DFT results

We ran r²SCAN on tetragonal Zr₂TiN₃ (I4/mmm, no. 139) and found that its Zr 4d PDOS at EF (states/eV/Zr atom) is 0.41, its Ti 3d PDOS at EF (states/eV/Ti atom) is 1.05 and its N 2p PDOS at EF (states/eV/N atom) is 0.11. We ran r²SCAN on tetragonal Sr₂MgPd₄Sn₃ (P4̄m2, no. 115) and found that its real part ε1 of the complex permittivity for 633 nm light is -8.9 and its imaginary part of the dielectric function at 633 nm is 8.8.